First-principles data

## Nb2PdAu (space group No. 65)
r2SCAN results
energy above hull: 54 meV/atom
cohesive energy: 5.33 eV/atom
states at Fermi level: 0.57 per eV per atom
unenhanced Sommerfeld coefficient: 5.36 mJ/(mol K²)
density: 12.17 g/cm³
formation energy with spin-orbit coupling: -0.254 eV/atom

## Ti13Si3 (space group No. 25)
r2SCAN results
energy above hull: 77 meV/atom
cohesive energy: 5.01 eV/atom
states at Fermi level: 0.68 per eV per atom
unenhanced Sommerfeld coefficient: 25.4 mJ/(mol K²)
density: 4.59 g/cm³